DFT results

* Ba2Mg2P3 (space group C2/m, No. 12): HSE06+SOC Seebeck coefficient S (undoped, DOS scattering, 600 K) -239 μV K⁻¹, Seebeck coefficient S (undoped, DOS scattering, 900 K) -219 μV K⁻¹
* YCuMgTe3 (space group P21/m): r2SCAN+SOC (remark: The undoped crystal's own electrons and holes change the coefficient by 10 μV/K or more up to 10¹⁸ per cm³ at 600 K and up to 10¹⁹ at 900 K, and the second set's often at heavier doping and lower temperature too. Those values hang on the gap, and on giving electrons and holes the same relaxation time. r2SCAN usually makes a gap too narrow. HSE06 gives these bands a gap of 0.88 eV) Seebeck coefficient S (undoped, DOS scattering, 300 K) -166 μV K⁻¹, Seebeck coefficient S (undoped, DOS scattering, 600 K) -148 μV K⁻¹, Seebeck coefficient S (undoped, DOS scattering, 900 K) -115 μV K⁻¹
* HgP2 (space group Pna21, No. 33): r2SCAN+SOC Seebeck coefficient S (undoped, DOS scattering, 900 K) 96 μV K⁻¹
* P2Sr2Zn (space group Cmc21, No. 36): r2SCAN+SOC Seebeck coefficient S (undoped, DOS scattering, 600 K) -240 μV K⁻¹, Seebeck coefficient S (undoped, DOS scattering, 900 K) -232 μV K⁻¹
* CdC10N2H8I2 (space group Cmmm, No. 65): r2SCAN+SOC Seebeck coefficient S (undoped, DOS scattering, 900 K) 977 μV K⁻¹
* CRe2Si2Th2 (space group C2/m, No. 12): r2SCAN+SOC (remark: The undoped crystal's own electrons and holes change the coefficient by 10 μV/K or more up to 10²¹ per cm³ at 300 K, up to 10²¹ at 600 K and up to 10²¹ at 900 K, and the second set's often at heavier doping and lower temperature too. Those values, of which some even have their sign reversed, hang on the overlap, and on giving electrons and holes the same relaxation time. r2SCAN can close a real gap. HSE06 gives these bands no gap) Seebeck coefficient S (undoped, DOS scattering, 300 K) 16 μV K⁻¹, Seebeck coefficient S (undoped, DOS scattering, 600 K) 13 μV K⁻¹, Seebeck coefficient S (undoped, DOS scattering, 900 K) 10 μV K⁻¹
* AgCaSb (space group Pnma, No. 62): r2SCAN+SOC (remark: The undoped crystal's own electrons and holes change the coefficient by 10 μV/K or more up to 10¹⁸ per cm³ at 300 K, up to 10¹⁹ at 600 K and up to 10¹⁹ at 900 K, and the second set's often at heavier doping and lower temperature too. Those values hang on the gap, and on giving electrons and holes the same relaxation time. r2SCAN usually makes a gap too narrow. HSE06 gives these bands a gap of 0.33 eV) Seebeck coefficient S (undoped, DOS scattering, 300 K) 210 μV K⁻¹, Seebeck coefficient S (undoped, DOS scattering, 600 K) 132 μV K⁻¹, Seebeck coefficient S (undoped, DOS scattering, 900 K) 100 μV K⁻¹
* Bi2Ge2Se5 (space group P-3m1, No. 164): r2SCAN+SOC (remark: The undoped crystal's own electrons and holes change the coefficient by 10 μV/K or more up to 10¹⁹ per cm³ at 600 K and up to 10²⁰ at 900 K, and the second set's often at heavier doping and lower temperature too. Those values hang on the gap, and on giving electrons and holes the same relaxation time. r2SCAN usually makes a gap too narrow. HSE06 gives these bands a gap of 0.39 eV) Seebeck coefficient S (undoped, DOS scattering, 300 K) -338 μV K⁻¹, Seebeck coefficient S (undoped, DOS scattering, 600 K) -173 μV K⁻¹, Seebeck coefficient S (undoped, DOS scattering, 900 K) -124 μV K⁻¹
* Li3TbBi2 (space group P-3m1): HSE06 Seebeck coefficient S (undoped, DOS scattering, 300 K) 116 μV K⁻¹, Seebeck coefficient S (undoped, DOS scattering, 600 K) 104 μV K⁻¹, Seebeck coefficient S (undoped, DOS scattering, 900 K) 92 μV K⁻¹
* ordered Ba0.25Sr0.75BiO3 (space group P1, No. 1): r2SCAN+SOC (remark: The undoped crystal's own electrons and holes change the coefficient by 10 μV/K or more up to 10¹⁸ per cm³ at 600 K and up to 10¹⁹ at 900 K, and the second set's often at heavier doping and lower temperature too. Those values, of which some even have their sign reversed, hang on the gap, and on giving electrons and holes the same relaxation time. r2SCAN usually makes a gap too narrow. HSE06 gives these bands a gap of 0.96 eV) Seebeck coefficient S (undoped, DOS scattering, 300 K) -893 μV K⁻¹, Seebeck coefficient S (undoped, DOS scattering, 600 K) -450 μV K⁻¹, Seebeck coefficient S (undoped, DOS scattering, 900 K) -302 μV K⁻¹
* MgHfN2 (space group I41/amd): HSE06+SOC Seebeck coefficient S (undoped, DOS scattering, 900 K) -878 μV K⁻¹
* C11b molybdenum disilicide: HSE06+SOC Seebeck coefficient S (undoped, DOS scattering, 300 K) 5 μV K⁻¹, Seebeck coefficient S (undoped, DOS scattering, 600 K) 9 μV K⁻¹, Seebeck coefficient S (undoped, DOS scattering, 900 K) 10 μV K⁻¹
* Ga5Yb (space group I4/mmm, No. 139): r2SCAN+SOC (remark: The undoped crystal's own electrons and holes change the coefficient by 10 μV/K or more up to 10²¹ per cm³ at 300 K, up to 10²¹ at 600 K and up to 10²¹ at 900 K, and the second set's often at heavier doping and lower temperature too. Those values, of which some even have their sign reversed, hang on the overlap, and on giving electrons and holes the same relaxation time. r2SCAN can close a real gap) Seebeck coefficient S (undoped, DOS scattering, 300 K) -33 μV K⁻¹, Seebeck coefficient S (undoped, DOS scattering, 600 K) -48 μV K⁻¹, Seebeck coefficient S (undoped, DOS scattering, 900 K) -50 μV K⁻¹